Simulation summary

| Compound | Symmetry | Functional | K0 [GPa] |
|---|---|---|---|
| Ga2Al | No. 225 | WC | 60 |
| Be4VTi | No. 164 | r²SCAN | 136 |